First-principles data

When triclinic Sn2Se3S (space group #2) is calculated with r2SCAN+rVV10, the theoretical least direct gap slope with log volume is 2.68 eV and the hydrostatic bulk modulus is 23.2 GPa.
When orthorhombic cesium palladium selenide (Cs2Pd3Se4) (space group #69) is calculated with r2SCAN+rVV10, the theoretical least direct gap slope with log volume is 1.72 eV and the hydrostatic bulk modulus is 22.5 GPa.
When orthorhombic rubidium platinum arsenide (Rb2PtAs2) (space group #63) is calculated with r2SCAN+rVV10, the theoretical least direct gap slope with log volume is 1.62 eV and the hydrostatic bulk modulus is 23.9 GPa.
We ran r2SCAN+rVV10 on Mo2Te3Se (space group P3m1) and found that its theoretical least direct gap slope with log volume is -1.35 eV and its hydrostatic bulk modulus is 35.2 GPa.